Simulation summary

r2SCAN+rVV10 predicts that PtSnF6 [C2/m] has a specific heat capacity at constant volume c_V (T = 298 K) of 0.383 J g⁻¹ K⁻¹. Boltzmann equation in the hybrid HSE06 gives K2Ca2Si2O7 [P-31m] an off-diagonal share of the lattice thermal conductivity at 300 K in an HSE06 BTE calculation of 16.00 %, an anisotropy factor κ_lat(max)/κ_lat(min) at T = 300 K from the BTE with the HSE06 hybrid functional of 1.41, a lowest principal lattice thermal conductivity κ_lat at T = 300 K with the HSE06 hybrid functional of 2.48 W/m-K, a mean relative phonon linewidth at 300 K (BTE, HSE06) of 4.20 % and a HSE06-BTE ⟨κ_l⟩ at 300 K of 2.81 W/m-K. r2SCAN+rVV10 predicts that K2Sb2TeS3 [P1] has a formation energy relative to the convex hull of 29 meV/atom, a cohesive energy per atom of 3.17 eV atom⁻¹, a mass density of 3.58 g/cm^3 and a SOC-corrected formation energy of -0.770 eV atom⁻¹. r2SCAN+rVV10 predicts that Sc(0001)/ML HfS2 has an unrelaxed work of adhesion of 2.527 J/m^2, an interface distance d of 1.989 Å, a WF of the contact of 3.617 eV and a ΔE_vac on adding the sheet of 1.485 eV.